Calculations on Hf₂ZrNbO₈ (Amm2) (+0.5% biaxial strain in the (010) plane) with DFT (PBEsol) yield a distance from Nb to its farthest first-shell neighbor of 2.355 Å and a relative change in the (010) interplanar spacing of -0.401 %.